Computed values

Q: What does r2SCAN+rVV10 give for NbTe₄ (P4/mcc)?
A: The cell volume V is 294.4 Å³ and the number of formula units Z is 2.

Q: What does AM05 give for ordered Cd₀.₅Zn₀.₅S (P-4m2)?
A: The unit cell volume (4 atoms) is 89.71 Å³ and the volume per atom is 22.43 Å³.

Q: What does WC give for CuAg8 (I4/mmm)?
A: The unit cell volume (18 atoms) is 293.7 Å³.

Q: What does GGA-PBE give for Ag?
A: The unit-cell volume (4 atoms) is 71.21 Å³.